TlBa7(O2)8 (space group Fmm2, no. 42) was studied in PBE0, where its enthalpy of formation equals -1.7 eV per atom.
Within r2SCAN, Mg7Ag2Ga (space group P3m1, no. 156) is found to have an ε2^inter(3 eV) of 7.1 and an ε2^inter(5 eV) of 1.7.
Within HSE06 + spin-orbit coupling, the Ga0.4375Al0.5625Sb/GaSb0.8125As0.1875 interface on Ga0.4375Al0.5625Sb(001) is found to have a ΔEc (GaSb0.8125As0.1875 relative to Ga0.4375Al0.5625Sb) of -0.676 eV, a ΔEv (Ga0.4375Al0.5625Sb relative to GaSb0.8125As0.1875) of -0.262 eV, a calculated energy gap of Ga0.4375Al0.5625Sb of 1.24 eV and a calculated energy gap of GaSb0.8125As0.1875 of 0.302 eV.
TaTi2SiC4 (space group P3m1, no. 156) (-2.4% uniaxial strain along [0001]) was studied in PBEsol (remark: without LO-TO splitting), where its highest phonon wavenumber at q = 0 (without LO–TO splitting) equals 757 cm-1.
HgHfS2 (space group P2/m) was studied in HSE06, where its calculated band gap Eg equals 0.0 eV.
Sn2GeCdSe4 (space group Pm, no. 6) (on the lattice of Sn2GeZnSe4) was studied in rVV10, where its calculated band gap Eg equals 0.0 eV.
Within r2SCAN+rVV10, P4/mmm MnPd(001) on Fm-3m CaS(100) (remark: this method failed a lab check: work of separation) is found to have a W_sep of 1.17 J/m2.
Within r2SCAN+rVV10, platinum ditelluride (space group R-3m, no. 166) is found to have a N(EF) of 0.24 per eV per atom.
Within r2SCAN+U, Cu2NiO4 (space group C2/c, no. 15) (at 300 K) is found to have a lattice thermal conductivity (kL) of 8.3 W/(m K), a monoisotopic lattice thermal conductivity of 8.4 W/(m K), a lattice thermal conductivity of a polycrystal with 100 nm grains of 5.4 W/(m K), a lattice thermal diffusivity αL of 2.6 mm²/s, a heat capacity at constant volume (Cv) of 3.21 MJ/(m³ K) and a specific-heat-weighted anharmonic phonon linewidth in percent of frequency of 2.1.
Within r2SCAN, La3Y2Rh2 (space group C2/m, no. 12) is found to have a real part of the dielectric constant at a wavelength of 633 nm of -2.8 and an imaginary part of the relative permittivity at 633 nm of 16.
Y2HfInN (space group P4/mmm, no. 123) was studied in r2SCAN, where its ε2^inter(3 eV) equals 12 and its ε2^inter(5 eV) equals 7.4.
Cs6MoP4 (space group P63mc) was studied in r2SCAN+rVV10, where its energy above the hull (EAH) equals 0.0 meV per atom, its atomization energy per atom equals 2.83 eV per atom and its D_calc equals 3.97 g/cm3.
Within HSE06, NaDyTe2 (space group R-3m) (remark: 4f levels left out) is found to have a calculated minimum vertical gap between the valence and conduction bands of 2.98 eV, a calculated SOC-corrected band gap of 1.46 eV and a calculated lowest direct energy gap with spin–orbit effects of 2.63 eV.
Within r2SCAN, ScWMn (space group Imma, no. 74) is found to have an average Bader volume of Sc of 11.3 Å3, an average Bader volume of W of 23.1 Å3 and an average Bader volume of Mn of 16.2 Å3.
Sc2HfIr3 (space group P2/m, no. 10) was studied in HSE06, where its calculated band gap Eg equals 0.0 eV.
Within r2SCAN+rVV10, C12H6O2Br4 (space group C2, no. 5) is found to have a K0 of 15 GPa.
K2LiAlH6(0001) surface (space group R-3m, no. 166) (terminated by a half-occupied layer of Li over K, from the bulk band edges) was studied in HSE06, where its surface electron affinity (EA) equals 0.2 eV.
NiSiSe (space group Pca21, no. 29) was studied in r2SCAN, where its effective mass of electrons equals 0.81 m0.
ZrTiPd2Si4 (space group Pm) (+0.75% biaxial strain in the (001) plane) was studied in r2SCAN, where its lattice parameter a equals 4.883 Å, its b-axis length equals 3.735 Å, its lattice parameter c equals 6.885 Å, its D_calc equals 6.140 g/cm3, its average nearest-neighbour interatomic distance equals 2.486 Å and its distance from titanium to the closest atom in its first coordination shell equals 2.505 Å.
Within r2SCAN+U, Ni2FeGeO6 (space group P1, no. 1) is found to have a band gap pressure coefficient of 1.1 meV/GPa, a calculated volume deformation potential of the band gap aV of -0.23 eV, a calculated rate of change of the minimum vertical gap with the natural logarithm of volume of -0.39 eV, a d(log moment)/d(log volume) of 0.22 and an incompressibility K of 213 GPa.
Within r2SCAN, Mg3Zn2In (space group Cmmm, no. 65) is found to have a worst-axis ρ0λ of 8.96 ×10⁻¹⁶ Ω m².
Within r2SCAN with HSE06 band edges, Rb vacancy in Rb2Li14Pb3O14 (space group Immm) (remark: further charges may be stable) is found to have an unpaired-electron count n_unp at a net charge of 0 of 1 and an unpaired-electron count n_unp at a net charge of -1 of 0.00.
Within r2SCAN, SrCoGa5 (space group P4/mmm, no. 123) is found to have a mean atomic volume of 18 Å³/atom.
B6O (space group R-3m) was studied in optB88-vdW, where its K0 equals 227 GPa. Experiment gives it a bulk modulus of 223 GPa (ceramic, 298 K, with <1% boron, extrapolated to zero porosity).